DFT results

When K2P2S6 (space group Immm, No. 71) is calculated with r²SCAN+rVV10, the ratio of bulk modulus to shear modulus is 2.35, the longitudinal wave speed c_L is 3.44 km/s, the speed of sound (transverse waves) is 1.79 km/s, the average speed of sound is 2.01 km/s, the T_D is 204 K and the amorphous limit of the lattice thermal conductivity is 0.46 W m-1 K-1. When BaAg2SnSe2S2 (space group C2, No. 5) is calculated with r²SCAN+rVV10, the main component V_zz of the EFG tensor at Se is 25.8 ×10²¹ V/m², the quadrupole asymmetry parameter for selenium is 0.77, the main component V_zz of the EFG tensor at S is 11.3 ×10²¹ V/m², the quadrupole asymmetry parameter for sulfur is 0.75, the size of the S NMR quadrupolar coupling C_Q is 19.0 MHz and the position of the highest-frequency peak in the sulfur NQR spectrum is 10.4 MHz. We ran r²SCAN+rVV10 on Mo2N(001)/PbS(100) and found that its shortest nearest-neighbour distance across the interface is 2.54 Å. When Ir3RuSe8 (space group R-3) is calculated with SevenNet-0 (machine-learned potential), the G_Hill is 26.59 GPa, the VRH Young's modulus is 74.60 GPa, the second-order elastic constant C11 is 160.6 GPa, the second-order elastic constant C12 is 107.2 GPa, the second-order elastic constant C13 is 112.6 GPa and the second-order elastic constant C33 is 168.6 GPa. We ran HSE06 on N on O's site next to a vacancy of La in hexagonal La2O3 (space group P-3m1) (remark: shallow levels aren't counted) and found that its lowest stable charge state is -4 e. When SnS3 (space group P2_1/m, No. 11) is calculated with r²SCAN+rVV10, the ρ_calc is 2.84 g cm⁻³, the signed distance to the hull of all other phases (positive above) is 52 meV atom⁻¹ and the cohesive energy per atom is 3.51 eV atom⁻¹. We ran r2SCAN on Sr2Pt3GaAl4 (space group P-4m2, No. 115) and found that its elastic shear modulus is 26.1 GPa, its modulus of elasticity in tension is 71.8 GPa, its Poisson's ratio is 0.37, its ρ_calc is 7.80 g cm⁻³, its incompressibility K is 94.7 GPa and its universal anisotropic index is 0.18. When AgMgAlF6(10-10) surface (space group P-31c, No. 163) (terminated by half a plane of Ag, with 2 F beneath, from the bulk band edges) is calculated with HSE06, the surface electron affinity is 1.89 eV.